Calculated properties

A chlorine-for-selenium substitution (Cl_Se) in monoclinic GaCsSe3 (space group No. 14) (4e site, x = 0.5, y = 0.67, z = 0.69, in the growth limit that most favours the defect) was studied in r²SCAN+rVV10 with HSE06 band edges (remark: further charges may be stable), where its formation energy for E_F in the middle of the band gap equals 1.06 eV.

A rhenium-for-carbon substitution (Re_C) in 4H-SiC (under growth conditions most conducive to the defect, on the 2a site at (0, 0, 0.19)) was studied in r²SCAN with HSE06 band edges (remark: further charges may be stable), where its formation energy for E_F in the middle of the band gap equals 8.13 eV.

Within r²SCAN with HSE06 band edges, antisite sulfur on the gallium sublattice (S_Ga) in orthorhombic GaAgS2 (space group No. 33) (at the allowed chemical potentials that minimize its formation energy) is found to have a formation energy for E_F in the middle of the band gap of 2.09 eV.

Within r²SCAN with HSE06 band edges, hydrogen in an interstitial position (H_i) in monoclinic Al2Ca3P4 (space group No. 15) (at the allowed chemical potentials that minimize its formation energy) is found to have a formation energy for E_F in the middle of the band gap of 1.53 eV.

Within r²SCAN+rVV10 with HSE06 band edges, a selenium-for-iodine substitution (Se_I) in tetragonal TmOI (space group No. 129) (at the allowed chemical potentials that minimize its formation energy) is found to have a formation energy for E_F in the middle of the band gap of 0.76 eV.

Within r²SCAN with HSE06 band edges, Al on Si's site in Zn2GeSiN4 (space group I-4) (in equilibrium with the phases into which the crystal would decompose) is found to have a formation energy for E_F in the middle of the band gap of 1.06 eV.

F on S's site in Tb2S3 (space group Pnma) (site 4c at 0.27 0.25 0.2, in the growth that favours it most) was studied in r²SCAN with HSE06 band edges, where its formation energy for E_F in the middle of the band gap equals -0.50 eV.

A nitrogen-for-selenium substitution (N_Se) in rhombohedral Cd5SeS4 (space group No. 160) (at the allowed chemical potentials that minimize its formation energy) was studied in r²SCAN+rVV10 with HSE06 band edges (remark: further charges may be stable), where its formation energy for E_F in the middle of the band gap equals 2.72 eV.

Within r²SCAN with HSE06 band edges, a sulfur-site vacancy (V_S) in orthorhombic Rh2BaGe4S6 (space group No. 61) (8c position, (x, y, z) = (0.0, 0.55, 0.0), growth chemical potentials minimizing the defect's E_form) is found to have a formation energy for E_F in the middle of the band gap of 1.31 eV.

A nitrogen-for-oxygen substitution (N_O) in monoclinic Cs3YP2O8 (space group No. 4) (under growth conditions most conducive to the defect, on the 2a site at (0.48, 0.8, 0.21)) was studied in r²SCAN with HSE06 band edges, where its formation energy for E_F in the middle of the band gap equals 1.78 eV.

Within r²SCAN+rVV10 with HSE06 band edges, Cd on Hg's site in MgHgCd2Se4 (space group I-42m) (in the growth that favours it most) is found to have a formation energy for E_F in the middle of the band gap of -0.08 eV.

A titanium-site vacancy (V_Ti) in cubic AlIrTiMg (space group No. 216) (at the allowed chemical potentials that minimize its formation energy) was studied in r²SCAN with HSE06 band edges (remark: further charges may be stable), where its formation energy for E_F in the middle of the band gap equals -0.81 eV.

Within r²SCAN+rVV10 with HSE06 band edges, a lanthanum-for-barium substitution (La_Ba) in orthorhombic GaYBa2Te5 (space group No. 36) (under growth conditions most conducive to the defect, on the 4a site at (0, 0.13, 0.36)) is found to have a formation energy for E_F in the middle of the band gap of -0.26 eV.

A silver self-interstitial (Ag_i) in monoclinic Ag2CO3 (space group No. 11) (in equilibrium with the host's decomposition products) was studied in r²SCAN with HSE06 band edges (remark: further charges may be stable), where its formation energy for E_F in the middle of the band gap equals 1.82 eV.

Fluorine in an interstitial position (F_i) in ZB InP (at the allowed chemical potentials that minimize its formation energy) was studied in r²SCAN+rVV10 with HSE06 band edges (remark: further charges may be stable), where its formation energy for E_F in the middle of the band gap equals 0.91 eV.

An aluminum-for-zirconium substitution (Al_Zr) in m-ZrO2 (at the allowed chemical potentials that minimize its formation energy) was studied in r²SCAN with HSE06 band edges (remark: further charges may be stable), where its formation energy for E_F in the middle of the band gap equals 1.23 eV.

Within r²SCAN with HSE06 band edges, a carbon-for-nitrogen substitution (C_N) in orthorhombic Zr3N4 (4c site at fractional coordinates (0.36, 0.25, 0.48), chemical potentials from the compound's predicted decomposition products) is found to have a formation energy for E_F in the middle of the band gap of 2.25 eV.

S vacancy in SiS2 (space group P21/c) (site 4e at 0.25 0.14 0.49, in the growth that favours it most) was studied in r²SCAN+rVV10 with HSE06 band edges, where its formation energy for E_F in the middle of the band gap equals 1.24 eV.

An aluminum-for-tin substitution (Al_Sn) in stannite SnBeCu2S4 (at the allowed chemical potentials that minimize its formation energy) was studied in r²SCAN with HSE06 band edges, where its formation energy for E_F in the middle of the band gap equals 0.33 eV.

A nitrogen-for-oxygen substitution (N_O) in cubic Sn2Lu2O7 (space group No. 227) (Wyckoff position 48f (0.41, 0.12, 0.12), at the chemical potential limit most favorable to the defect) was studied in r²SCAN with HSE06 band edges, where its formation energy for E_F in the middle of the band gap equals 3.03 eV.

A magnesium-for-indium substitution (Mg_In) in cubic Al3InP4 (space group No. 215) (at the allowed chemical potentials that minimize its formation energy) was studied in r²SCAN with HSE06 band edges, where its formation energy for E_F in the middle of the band gap equals 0.55 eV.

Within r²SCAN with HSE06 band edges, a sulfur-for-oxygen substitution (S_O) in monoclinic GeSe2O6 (space group No. 14) (4e site, x = 0.29, y = 0.71, z = 0.59, in the growth limit that most favours the defect) (remark: further charges may be stable) is found to have a formation energy for E_F in the middle of the band gap of 2.93 eV.

Within r²SCAN with HSE06 band edges, Cu vacancy in CuNbO3 (space group C2/m) (site 4g at 0 0.15 0, in the growth that favours it most) (remark: further charges may be stable) is found to have a formation energy for E_F in the middle of the band gap of 0.30 eV.

Within r²SCAN with HSE06 band edges, O vacancy in Na2Ga2GeO6 (space group C2/m) (site 8j at 0.22 0.16 0.69, in the growth that favours it most) (remark: further charges may be stable) is found to have a formation energy for E_F in the middle of the band gap of 1.58 eV.

Sr vacancy in BaSr3O4 (space group Cmmm) (site 4f at 0.25 0.25 0.5, in the growth that favours it most) was studied in r²SCAN with HSE06 band edges (remark: further charges may be stable), where its formation energy for E_F in the middle of the band gap equals 0.18 eV.

Antisite indium on the vanadium sublattice (In_V) in VInO4-V (at the allowed chemical potentials that minimize its formation energy) was studied in r²SCAN with HSE06 band edges (remark: further charges may be stable), where its formation energy for E_F in the middle of the band gap equals 3.09 eV.

Within r²SCAN with HSE06 band edges, antisite hafnium on the calcium sublattice (Hf_Ca) in monoclinic Hf4CaSr3O12 (space group No. 6) (at the allowed chemical potentials that minimize its formation energy) is found to have a formation energy for E_F in the middle of the band gap of -1.74 eV.

Within r²SCAN with HSE06 band edges, Eu on Zn's site in MgZnS2 (space group P-4m2) (in the growth that favours it most) is found to have a formation energy for E_F in the middle of the band gap of 1.31 eV.

Within r²SCAN+rVV10 with HSE06 band edges, an yttrium-site vacancy (V_Y) in monoclinic BiYSe3 (space group No. 11) (at the allowed chemical potentials that minimize its formation energy) (remark: further charges may be stable) is found to have a formation energy for E_F in the middle of the band gap of 1.14 eV.

Within r²SCAN with HSE06 band edges, a chlorine-for-oxygen substitution (Cl_O) in sillenite TiBi12O20 (8c position, (x, y, z) = (0.19, 0.19, 0.19), growth chemical potentials minimizing the defect's E_form) is found to have a formation energy for E_F in the middle of the band gap of 0.98 eV.

Within r²SCAN with HSE06 band edges, antisite holmium on the terbium sublattice (Ho_Tb) in monoclinic Ho3TbS6 (space group No. 11) (at the allowed chemical potentials that minimize its formation energy) is found to have a formation energy for E_F in the middle of the band gap of 0.14 eV.

Li on Zn's site in Mg4ZnSe5 (space group R3m) (in the growth that favours it most) was studied in r²SCAN+rVV10 with HSE06 band edges (remark: further charges may be stable), where its formation energy for E_F in the middle of the band gap equals 0.15 eV.